Computed values

Pr2MoB2O9 (P-1), interstitial Mo | r²SCAN with HSE06 band edges (remark: further charges may be stable) | unpaired-electron count n$_{unp}$ at a net charge of +6: 0.00 | unpaired-electron count n$_{unp}$ at a net charge of +5: 1 | unpaired-electron count n$_{unp}$ at a net charge of +3: 1 | unpaired-electron count n$_{unp}$ at a net charge of +2: 0.00 | unpaired-electron count n$_{unp}$ at a net charge of +1: 1 | unpaired-electron count n$_{unp}$ at a net charge of 0: 2
Mg$_{4}$SnSe$_{6}$ (#9), Mg$_{\mathrm{Sn}}$ | r²SCAN+rVV10 with HSE06 band edges (remark: further charges may be stable) | unpaired-electron count n$_{unp}$ at a net charge of 0: 0.00 | unpaired-electron count n$_{unp}$ at a net charge of -1: 1 | unpaired-electron count n$_{unp}$ at a net charge of -2: 0.00
La$_{2}$Ti$_{2}$SiO$_{9}$ (#12), V$_{\mathrm{La}}$, crystallographic site 4i, (x, y, z) = (0.11, 0, 0.69) | r²SCAN with HSE06 band edges | unpaired-electron count n$_{unp}$ at a net charge of +2: 1 | unpaired-electron count n$_{unp}$ at a net charge of -1: 0.00 | unpaired-electron count n$_{unp}$ at a net charge of -2: 1 | unpaired-electron count n$_{unp}$ at a net charge of -3: 0.00
NaSi (C2/c), Al on Si's site, site 8f at 0.1 0.46 0.86 | r²SCAN with HSE06 band edges (remark: further charges may be stable) | unpaired-electron count n$_{unp}$ at a net charge of +1: 0.00 | unpaired-electron count n$_{unp}$ at a net charge of 0: 1 | unpaired-electron count n$_{unp}$ at a net charge of -1: 0.00
Ag$_{2}$Zn$_{3}$F$_{8}$ (#12), V$_{\mathrm{Zn}}$, crystallographic site 2a located at 0, 0, 0 | r²SCAN with HSE06 band edges (remark: further charges may be stable) | unpaired-electron count n$_{unp}$ at a net charge of -1: 1 | unpaired-electron count n$_{unp}$ at a net charge of -2: 0.00
SrCa$_{4}$O$_{5}$ (#12), V$_{\mathrm{O}}$, on the 2c site with fractional coordinates (0, 0, 0.5) | r²SCAN with HSE06 band edges (remark: further charges may be stable) | unpaired-electron count n$_{unp}$ at a net charge of +2: 0.00 | unpaired-electron count n$_{unp}$ at a net charge of +1: 1 | unpaired-electron count n$_{unp}$ at a net charge of 0: 0.00
AgCu$_{2}$SbS$_{4}$ (#121), Cu$_{\mathrm{Sb}}$ | r²SCAN with HSE06 band edges (remark: further charges may be stable) | unpaired-electron count n$_{unp}$ at a net charge of 0: 2 | unpaired-electron count n$_{unp}$ at a net charge of -1: 1
clinopyroxene zinc metasilicate, F$_{\mathrm{O}}$, Wyckoff site 8f, x = 0.12, y = 0.26, z = 0.13 | r²SCAN with HSE06 band edges | unpaired-electron count n$_{unp}$ at a net charge of +1: 0.00 | unpaired-electron count n$_{unp}$ at a net charge of 0: 1 | unpaired-electron count n$_{unp}$ at a net charge of -1: 0.00
Y$_{2}$ZnO$_{4}$ (#12), Zn$_{\mathrm{Y}}$, crystallographic site 4i, (x, y, z) = (0.11, 0, 0.45) | r²SCAN with HSE06 band edges | unpaired-electron count n$_{unp}$ at a net charge of +1: 0.00 | unpaired-electron count n$_{unp}$ at a net charge of 0: 1 | unpaired-electron count n$_{unp}$ at a net charge of -1: 0.00
CaAl$_{2}$Te$_{4}$ (#125), Te$_{\mathrm{i}}$ | r²SCAN+rVV10 with HSE06 band edges | unpaired-electron count n$_{unp}$ at a net charge of +2: 0.00 | unpaired-electron count n$_{unp}$ at a net charge of +1: 1 | unpaired-electron count n$_{unp}$ at a net charge of 0: 0.00 | unpaired-electron count n$_{unp}$ at a net charge of -1: 1
In2GeS4 (Pnma), Ga on Ge's site | r²SCAN with HSE06 band edges | unpaired-electron count n$_{unp}$ at a net charge of +1: 0.00 | unpaired-electron count n$_{unp}$ at a net charge of 0: 1 | unpaired-electron count n$_{unp}$ at a net charge of -1: 0.00
Na$_{8}$Si$_{7}$O$_{18}$ (#166), V$_{\mathrm{O}}$, 18h site at (0.08, 0.92, 0.09) | r²SCAN with HSE06 band edges (remark: The perfect crystal gains by a distortion that a defect or a carrier set off in another calculation, so it is probably unstable at 0 K, and these numbers are for the undistorted form) | unpaired-electron count n$_{unp}$ at a net charge of +2: 0.00 | unpaired-electron count n$_{unp}$ at a net charge of +1: 1 | unpaired-electron count n$_{unp}$ at a net charge of 0: 0.00 | unpaired-electron count n$_{unp}$ at a net charge of -1: 1